{"compound": "SiO2(101) (I-42d)/rhombohedral RbPrSe2(10-14)", "method": "r2SCAN+rVV10", "minimum interfacial distance [Å]": 2.25}
{"compound": "tetragonal BaNb7O9(001)/cubic PtP2(100)", "method": "r2SCAN+rVV10", "minimum interfacial distance [Å]": 2.63, "interface dipole potential step ΔV [eV]": -2.56}
{"compound": "hexagonal V2AlC(0001)/tetragonal TeO2(101)", "method": "r2SCAN+rVV10", "minimum interfacial distance [Å]": 1.92, "interface dipole potential step ΔV [eV]": 0.63}
{"compound": "bct In(101)/B1 LiF(100)", "method": "r2SCAN+rVV10", "minimum interfacial distance [Å]": 3.16, "interface dipole potential step ΔV [eV]": 0.553}
{"compound": "P-3m1 Hf2N2S(01-11) on I-42d SiO2(001)", "method": "r2SCAN+rVV10", "minimum interfacial distance [Å]": 1.69, "interface dipole potential step ΔV [eV]": -2.31}
{"compound": "6H SiC(10-10) on Pnma CaSc2O4(101)", "method": "r2SCAN+rVV10", "minimum interfacial distance [Å]": 1.65}
{"compound": "hexagonal ZrNi3(10-10)/tetragonal AgInS2(110)", "method": "r2SCAN+rVV10", "minimum interfacial distance [Å]": 2.20, "interface dipole potential step ΔV [eV]": -0.84}
{"compound": "cubic ThN(111)/orthorhombic As2O5(101)", "method": "r2SCAN+rVV10", "minimum interfacial distance [Å]": 2.14, "interface dipole potential step ΔV [eV]": -1.55}
{"compound": "I4/mmm In(110) on Pn-3m Ag2O(100)", "method": "r2SCAN+rVV10", "minimum interfacial distance [Å]": 2.10, "interface dipole potential step ΔV [eV]": -0.186}
{"compound": "A15 Nb3Te(100)/orthorhombic Sr2Sn(100)", "method": "r2SCAN+rVV10", "minimum interfacial distance [Å]": 2.90, "interface dipole potential step ΔV [eV]": 1.58}
{"compound": "Fm-3m Au(111) on R32 Ga7Te10(01-12)", "method": "r2SCAN+rVV10", "minimum interfacial distance [Å]": 2.47, "interface dipole potential step ΔV [eV]": 0.354}
{"compound": "α-Ta(110)/PbFCl-type NdSF(001)", "method": "r2SCAN+rVV10", "minimum interfacial distance [Å]": 2.50, "interface dipole potential step ΔV [eV]": 0.32}